Li8Mn3Si4O15 (Cmc21) / r²SCAN+U / unit-cell volume 1272 Å³ / number of atoms in the cell 120
rhombohedral RuPdF<sub>6</sub> (No. 148) / r2SCAN / unit-cell volume (hexagonal axes, Z = 3) 310.9 Å³
MnTi3S6 (R-3) / r2SCAN / unit-cell volume (hexagonal axes, Z = 3) 549.6 Å³
orthorhombic Cd<sub>2</sub>MgS<sub>3</sub> (No. 36) / r2SCAN / unit-cell volume (24 atoms) 586.3 Å³ / volume per atom 24.43 Å³
rhombohedral NbZrO<sub>4</sub> (No. 166) / PET-OMat-S (machine-learned potential) / unit-cell volume (hexagonal axes) 197.0 Å³ / number of formula units Z 3 / volume per atom 10.94 Å³
orthorhombic SnMn<sub>2</sub>Sb (No. 59) / r2SCAN / unit-cell volume 168.9 Å³ / number of formula units Z 2 / volume per atom 21.11 Å³
monoclinic ZrSnS<sub>4</sub> (No. 10) / rev-vdW-DF2 / unit-cell volume (6 atoms) 137.2 Å³
orthorhombic TaTiSi<sub>4</sub> (No. 22) / PET-MAD-S 1.6 (machine-learned potential) / unit-cell volume 338.2 Å³ / number of formula units Z 4